DFT results

With r²SCAN, we obtain for tetragonal AuCuZn₂ in I-4m2, no. 119 an absorption cross section per unit volume of a small sphere in water from 400 to 700 nm of 16 μm²/μm³ and an absorption cross section per unit volume of a small sphere in water from 700 to 1350 nm of 2.7 μm²/μm³.
Calculations on the (100) surface plane of Ge₂MnO₇Sr₂ melilite (O termination above Sr, from the bulk band edges) with r2SCAN+U yield a surface electron affinity χ of 3.35 eV.
Calculations on the (101) surface plane of tetragonal O₄SiZn₂ in I-42m, no. 121 (12.1 Å thin film) with HSE12 yield a calculated E_gap of 5.14 eV. When bulk O4SiZn2 (willemite, R-3) is measured, the band gap is 5.4 eV.
Calculations on D019 Ni₃Sn with r²SCAN yield a bulk modulus K of 187 GPa.
With r²SCAN, we obtain for rhombohedral B₂Mo an energy below which phonons contribute half of the electrical resistivity at 77 K of 26 meV.
With r2SCAN+rVV10, we obtain for C6H8O6 in P21 a b-axis hole effective mass of 3.8 m_e and a mh at 14° to the (001) plane normal of 19 m_e.
With r²SCAN, we obtain for triclinic BiCuMo₂O₈ in P1, no. 1 a dimensionless Fröhlich coupling strength for electrons of 2.63, a binding energy of the electron polaron of 120 meV, a conduction-band polaron mass of 2.3 m_e, a hole Fröhlich parameter αh of 5.79 and a mean LO phonon frequency ωLO of 44 meV.
With r2SCAN with HSE06 band edges, we obtain for Ni on Zr's site in Sr2Zr3O8 in C2/m (site 4h at 0 0.26 0.5, in the growth that favours it most) (remark: further charges may be stable) a formation energy E_f of the defect with charge -3 for a Fermi level at the top of the valence band of 11.46 eV and a formation energy E_f of the defect with charge -4 for a Fermi level at the top of the valence band of 16.93 eV.